{"compound": "orthorhombic Zn4Ca3", "space_group": "Cmcm, No. 63", "method": "r2SCAN", "volume of the unit cell (Z = 4) [Å³]": 658.0}
{"compound": "rhombohedral Zr2Cs3Cl9", "space_group": "R-3, No. 148", "method": "r2SCAN+rVV10", "volume of the unit cell (hexagonal axes) [Å³]": 2460, "number of atoms in the cell": 84}